First-principles data

At the MACE-MPA-0 (machine-learned potential) level, the Ta-Fe-Co compound Ta₂Fe₃Co (space group P6₃/mmc, hexagonal) shows a bulk modulus of 187 GPa. According to r²SCAN, the Hf-Au compound HfAu₃ (space group Pmmn, orthorhombic) has a bulk modulus of 168 GPa. According to HSEsol, zinc-blende GaP (space group F-43m, cubic) has a bulk modulus of 93 GPa. When it is measured, the bulk modulus is 89.3 GPa. According to r²SCAN, Ba4CaSb3O12 (space group Im-3m) has a bulk modulus of 132 GPa.